First-principles data

At the r2SCAN level, the P(C) defect in a sheet of Nb2CSe2 (1 in 9) shows a density of states within about 0.4 eV of the Fermi energy of 0.216 states/eV per atom.
At the WC level, Ag2AuS2 [I4/mmm] shows a density of states within about 0.4 eV of the Fermi energy of 0.203 states/eV per atom.
According to r2SCAN+D3(BJ), ReVTi2S8 [Imm2] has a density of states within about 0.4 eV of the Fermi energy of 0.272 states/eV per atom, a modulus of rigidity (Hill average) of 30.33 GPa, a modulus of elasticity (Hill average) of 76.48 GPa and a Voigt-Reuss-Hill Poisson ratio ν_VRH of 0.261.
According to r2SCAN, AuPt5Ca6 [Immm] has a density of states within about 0.4 eV of the Fermi energy of 0.214 states/eV per atom.
At the r2SCAN level, ZrScLaMgO [Pmmm] shows a density of states within about 0.4 eV of the Fermi energy of 0.732 states/eV per atom and a frequency of the highest optical mode at Γ in the computed cell of 416.4 1/cm.
At the MS-B86bl level, Se substituting for S (next to 3 Co and 1 S) in Co3CuS8 [R-3] (1 in 16) shows a density of states within about 0.4 eV of the Fermi energy of 0.550 states/eV per atom.
According to vdW-DF2, PtTaSe4 [P-3m1] (P-3m1 order with 0% unlike pairs) has a density of states within about 0.4 eV of the Fermi energy of 0.329 states/eV per atom.
At the r2SCAN+rVV10+SOC level, the Pt(i)[0] defect in PtZr4Si [P4/mcc] (24-atom cell) shows a density of states within about 0.4 eV of the Fermi energy of 0.826 states/eV per atom.
At the mBEEF level, Pt2SrAs2(010) surface [P21/c] (8.9 Å film) (remark: doubtful: the cells may differ in a second way, such as a distortion that only some of them made, so their differences needn't come from the stated change) shows a density of states within about 0.4 eV of the Fermi energy of 0.448 states/eV per atom.
According to r2SCAN+SOC, the Cu(i)[0] defect in CuPtSrAs2 [P4/nmm] (30-atom cell) has a density of states within about 0.4 eV of the Fermi energy of 0.250 states/eV per atom.
At the PBEsol level, the Si(Mo)[0] defect (site 2 of 4) in Mo4W2C5Si [P3m1] (48-atom cell) shows a density of states within about 0.4 eV of the Fermi energy of 0.365 states/eV per atom.
According to r2SCAN, the Ag(Hf)[0] defect (site 1 of 2) in AgPd12Hf3 [P4/mmm] (32-atom cell) (remark: doubtful) has a density of states within about 0.4 eV of the Fermi energy of 0.713 states/eV per atom.
At the PBEsol level, the N(i)[0] defect in Cr2CaB6 [Immm] (27-atom cell) shows a density of states within about 0.4 eV of the Fermi energy of 0.420 states/eV per atom.
At the MGGAC level, the Cd(Mn) defect (site 1 of 2) in CrMn4Se8 [R-3m] (1 in 8) shows a density of states within about 0.4 eV of the Fermi energy of 0.300 states/eV per atom, a spin polarization around the Fermi energy of 99.41 %, a total magnetic moment per cell of 31 Bohr magnetons and a largest local magnetic moment (spin contribution) of 4.372 Bohr magnetons.
At the PBEsol level, Fe3W [Cmcm] shows a density of states within about 0.4 eV of the Fermi energy of 0.929 states/eV per atom, a spin polarization around the Fermi energy of -14.66 % and a largest local magnetic moment (spin contribution) of 2.359 Bohr magnetons.
At the HSE06 level, a neutral Zn vacancy in Pd6ZnBi [P4/mmm] (32-atom cell) shows a density of states within about 0.4 eV of the Fermi energy of 0.549 states/eV per atom.
At the vdW-DF2 level, the In(Al) defect (site 2 of 2) in D022 Al3Ta [I4/mmm] (1 in 27) shows a density of states within about 0.4 eV of the Fermi energy of 0.191 states/eV per atom.
At the r2SCAN level, Au7Pd2In2 [C2/m] shows a density of states within about 0.4 eV of the Fermi energy of 0.366 states/eV per atom.
According to LDA, RuTiSi [Pnma] has a density of states within about 0.4 eV of the Fermi energy of 0.607 states/eV per atom.
At the EV93 level, HgMg2O3 [Cmcm] shows a density of states within about 0.4 eV of the Fermi energy of 0.053 states/eV per atom.
According to r2SCAN, TiMo5Nb6 [Immm] has a density of states within about 0.4 eV of the Fermi energy of 0.865 states/eV per atom.
At the r2SCAN level, the Ca(In)[0] defect in InZn3Ca4 [I4/mmm] (32-atom cell) shows a density of states within about 0.4 eV of the Fermi energy of 0.636 states/eV per atom.
At the OFR2 level, Pt substituting for Au (8-fold site) in Mg4Au3Bi [R-3m] (16.7% Pt) shows a density of states within about 0.4 eV of the Fermi energy of 0.298 states/eV per atom.
At the r2SCAN+D3(BJ) level, the V(N)[0] defect in ZrHfN2 [Pmmn] (32-atom cell) shows a density of states within about 0.4 eV of the Fermi energy of 0.289 states/eV per atom.